According to LDA, the (101) surface of NiSe (P42/mnm) (9.3 Å film) (remark: doubtful: it includes the strain energy of another functional's geometry) has a surface energy per unit area of 0.8 J/m2.